At the VASP (LDA) level, Zn knocked out of AlN at +2% strain shows an incident-electron energy threshold for knock-on damage of 359 keV, a Frenkel-pair formation energy E$_{FP}$ of 8.40 eV, a return barrier E$_b$ of 0.799 eV and a volume change due to lattice relaxation around the pair of 13.5 Å^3.